First-principles data

junction between Ga0.9375Al0.0625N and Ga0.75Al0.25N grown on GaN(0001) by HSE06 with spin–orbit coupling (remark: this method failed a lab check: barrier for holes) → VBO (Ga0.9375Al0.0625N relative to Ga0.75Al0.25N) 0.123 eV
SrSnO3/BaZr0.5Ge0.5O3 on GdScO3(001) by a dielectric-dependent hybrid with spin–orbit coupling → VBO (SrSnO3 relative to BaZr0.5Ge0.5O3) -0.333 eV, calculated band gap of SrSnO3 4.499 eV, calculated band gap of BaZr0.5Ge0.5O3 6.153 eV
junction between PbTi0.75Hf0.25O3 and PbTi0.75Zr0.25O3 grown on PrScO3(001) by a dielectric-dependent hybrid with spin–orbit coupling → VBO (PbTi0.75Hf0.25O3 relative to PbTi0.75Zr0.25O3) 0.008 eV, calculated band gap of PbTi0.75Hf0.25O3 2.483 eV, calculated band gap of PbTi0.75Zr0.25O3 2.485 eV
junction between CaSnO3 and Pb0.5Ba0.5TiO3 grown on GdScO3(001) by a dielectric-dependent hybrid with spin–orbit coupling → VBO (CaSnO3 relative to Pb0.5Ba0.5TiO3) -1.711 eV, calculated band gap of CaSnO3 4.954 eV, calculated band gap of Pb0.5Ba0.5TiO3 2.549 eV
junction between β-Al1.25In0.25Ga0.5O3 and β-Ga1.25Al0.75O3 grown on β-Ga1.25Al0.75O3(001) by a dielectric-dependent hybrid with spin–orbit coupling (remark: this method failed a lab check: barrier for holes) → VBO (β-Al1.25In0.25Ga0.5O3 relative to β-Ga1.25Al0.75O3) -0.129 eV
junction between SrTi0.75Sn0.25O3 and CaSnO3 grown on SrTiO3(001) by a dielectric-dependent hybrid with spin–orbit coupling → VBO (SrTi0.75Sn0.25O3 relative to CaSnO3) 0.778 eV, calculated band gap of SrTi0.75Sn0.25O3 3.81 eV, calculated band gap of CaSnO3 5.19 eV
junction between GaSb0.75P0.25 and InP grown on InAs0.5625P0.4375(001) by HSE06 with spin–orbit coupling → VBO (GaSb0.75P0.25 relative to InP) 0.790 eV, calculated band gap of GaSb0.75P0.25 0.643 eV, calculated band gap of InP 1.176 eV
junction between Ga0.3125Al0.6875N and Al0.875In0.125N grown on AlN(0001) by HSE06 with spin–orbit coupling (remark: this method failed a lab check: barrier for holes) → VBO (Ga0.3125Al0.6875N relative to Al0.875In0.125N) -0.0453 eV